Calculated properties

We ran r2SCAN0 on YNiSb [F-43m] and found that its theoretical direct gap Eg^dir is 2.17 eV.

We ran HSE06 on trigonal zinc hafnium nitride ZnHfN2 [P3m1] and found that its theoretical direct gap Eg^dir is 3.69 eV, its mass density is 9.33 g/cm3 and its E_compound − E_competing phases is -45 meV atom⁻¹.

Experimentally, Ga2Te3 (F-43m) has a band gap of 1.3 eV. When monoclinic gallium telluride Ga2Te3 [P2_1/c] is calculated with HSE06, the theoretical direct gap Eg^dir is 1.62 eV, the theoretical E_gap with SO coupling is 1.41 eV and the theoretical direct band gap with SOC is 1.45 eV.

When orthoferrite EuFeO3 [Pnma] is calculated with r2SCAN+U, the theoretical direct gap Eg^dir is 0.22 eV.

We ran r2SCAN on orthorhombic CdP6N12H4 [Cmce] and found that its theoretical direct gap Eg^dir is 4.72 eV.

We ran HSE06 on trigonal Ba3Ga3TaSi2O14 [P321] and found that its theoretical direct gap Eg^dir is 5.74 eV, its theoretical E_gap with SO coupling is 5.62 eV and its theoretical direct band gap with SOC is 5.74 eV.

When BaWS4 [I41/acd] is calculated with HSE06, the theoretical direct gap Eg^dir is 2.78 eV and the theoretical E_gap with SO coupling is 2.78 eV.

We ran HSE06 on monoclinic cobalt gold sulfide CoAuS2 [P2/c] and found that its theoretical direct gap Eg^dir is 0.78 eV, its theoretical E_gap with SO coupling is 0.67 eV and its theoretical direct band gap with SOC is 0.69 eV.

When monoclinic rubidium sodium iron chloride RbNaFeCl4 [P2_1] is calculated with r2SCAN+U+rVV10, the theoretical direct gap Eg^dir is 3.06 eV.

We ran HSE06 on LaCuSnS3 [Pnma] and found that its theoretical direct gap Eg^dir is 1.47 eV, its theoretical E_gap with SO coupling is 1.43 eV and its theoretical direct band gap with SOC is 1.43 eV.

When monoclinic C18H20 [P2_1/c] is calculated with r2SCAN+rVV10, the theoretical direct gap Eg^dir is 4.51 eV.

When orthorhombic calcium scandium oxide CaSc2O4 [Cmcm] is calculated with r2SCAN, the theoretical direct gap Eg^dir is 3.50 eV.